tetragonal YAgGa₆ (P4/mmm)
functional: r2SCAN meta-GGA
worst-axis resistivity scaling figure of merit ρ0 × λ: 35.6 ×10⁻¹⁶ Ω m²

VCuZn6 (Amm2)
functional: r2SCAN meta-GGA
worst-axis resistivity scaling figure of merit ρ0 × λ: 32.9 ×10⁻¹⁶ Ω m²

Cu9Ag (Pmmm)
functional: r2SCAN meta-GGA
worst-axis resistivity scaling figure of merit ρ0 × λ: 8.23 ×10⁻¹⁶ Ω m²

tetragonal LaIr₂As₂ (P4/nmm)
functional: r2SCAN meta-GGA
worst-axis resistivity scaling figure of merit ρ0 × λ: 30.5 ×10⁻¹⁶ Ω m²

SrMg2Ag4Zn (R-3m)
functional: r2SCAN meta-GGA
worst-axis resistivity scaling figure of merit ρ0 × λ: 19.1 ×10⁻¹⁶ Ω m²

rhombohedral BaPdAgAu (R3m)
functional: r2SCAN meta-GGA
worst-axis resistivity scaling figure of merit ρ0 × λ: 38.7 ×10⁻¹⁶ Ω m²

Nb4MoRh5 (Pmmm)
functional: r2SCAN meta-GGA
worst-axis resistivity scaling figure of merit ρ0 × λ: 9.59 ×10⁻¹⁶ Ω m²

orthorhombic Sr₃Pd₄P₄ (Pmmm)
functional: r2SCAN meta-GGA
worst-axis resistivity scaling figure of merit ρ0 × λ: 41.4 ×10⁻¹⁶ Ω m²

hexagonal ZrFe₃ (P6₃/mmc)
functional: r2SCAN meta-GGA
worst-axis resistivity scaling figure of merit ρ0 × λ: 19.5 ×10⁻¹⁶ Ω m²
spin polarization of the current: -3 %

Pd5Au (C2/m)
functional: r2SCAN meta-GGA
worst-axis resistivity scaling figure of merit ρ0 × λ: 8.61 ×10⁻¹⁶ Ω m²
spin polarization of the current: 12 %

La2MgAg4Sn3 (P-4m2)
functional: r2SCAN meta-GGA
worst-axis resistivity scaling figure of merit ρ0 × λ: 32.6 ×10⁻¹⁶ Ω m²

tetragonal LaMgAl₃ (I4̄m2)
functional: r2SCAN meta-GGA
worst-axis resistivity scaling figure of merit ρ0 × λ: 25.8 ×10⁻¹⁶ Ω m²